SrGe4 (I4/mmm) by DFT (r2SCAN) → elastic tensor component C11 118.5 GPa, elastic tensor component C12 35.71 GPa, elastic tensor component C13 34.13 GPa, elastic tensor component C33 72.02 GPa, elastic tensor component C44 13.73 GPa
copper aluminum ditelluride (R-3m, no. 166) by DFT (PBEsol) → elastic tensor component C11 64.77 GPa, elastic tensor component C12 23.02 GPa, elastic tensor component C33 190.8 GPa, elastic tensor component C44 1.30 GPa, Hill-averaged shear modulus G_H 10.81 GPa, isotropic Young's modulus in the Voigt–Reuss–Hill (VRH) scheme 30.15 GPa